We ran r²SCAN on HfNb$_{3}$C$_{4}$ (#221) and found that its bare Drude plasma energy is 6.74 eV, its energy of the lowest-lying plasmon is 11.50 eV, its plasmonic figure of merit −ε′/ε″ at 633 nm is 0.07, its fraction of incident sunlight absorbed by an opaque specimen is 42 %, its light transmittance τ$_{v}$ of a 10 nm layer is 44 % and its absorptive part ε$_{2}$ of the interband dielectric function averaged from 800 to 2500 nm is 14.